DFT results

Formula & Symmetry & Method & Remark & Result \\
\hline
Rb2CsScF6 & I4/m & DFT-LDA & - & cell volume V 379.2 Å³; number of atoms in the cell 20 \\
gray antimony (Sb) & - & HSE06 hybrid DFT & - & cell volume V (hexagonal axes) 185.2 Å³; number of atoms in the cell 6; volume per atom 30.87 Å³ \\
cotunnite-type PbBr2 & Pnma & DFT (PBEsol) & - & cell volume V 357.3 Å³; number of formula units Z 4 \\
orthorhombic ZrSiO4 & Cmmm & DFT-LDA & - & cell volume V (Z = 2) 121.3 Å³ \\
tetragonal ZrFe5Si3 & P4/mmm & r2SCAN meta-GGA & - & cell volume V (9 atoms) 117.1 Å³ \\
KCuSe & P63/mmc & DFT (PBEsol) & - & cell volume V 141.8 Å³; number of formula units Z 2 \\
pyrophanite (MnTiO3) & - & BEEF-vdW & - & cell volume V (hexagonal axes) 334.8 Å³; number of atoms in the cell 30; volume per atom 11.16 Å³ \\
Rb2PdH2 & I4/mmm & PET-OMat-S (machine-learned potential) & - & cell volume V (Z = 2) 245.0 Å³ \\
trigonal NiPd2In3 & P3m1 & r2SCAN meta-GGA & - & cell volume V 110.9 Å³; number of atoms in the cell 6 \\
orthorhombic CsCuThSeS2 & Cmcm & r2SCAN meta-GGA & - & cell volume V (Z = 4) 710.4 Å³ \\
tetragonal Mg3Co2Ga & P4/mmm & r2SCAN meta-GGA & doubtful: it relaxed to a cell whose proportions differ from the given one's by over 8% & cell volume V 96.61 Å³; number of formula units Z 1 \\
cubic GdSn & Pm-3m & HSE06 hybrid DFT & - & cell volume V (2 atoms) 55.42 Å³ \\
tetragonal Cu2TeSe & P4mm & r2SCAN+rVV10 & - & cell volume V 82.04 Å³; number of formula units Z 1 \\
orthorhombic CaSi2O5 & Cmcm & MACE-MPA-0+D3(BJ) (machine-learned potential) & - & cell volume V (Z = 4) 405.4 Å³ \\
rhombohedral LaZnAuAg & R3m & HSE03 & - & cell volume V (hexagonal axes, Z = 3) 272.2 Å³ \\
Be2Ta3 & P4/mbm & DFT-LDA & - & cell volume V (10 atoms) 135.4 Å³ \\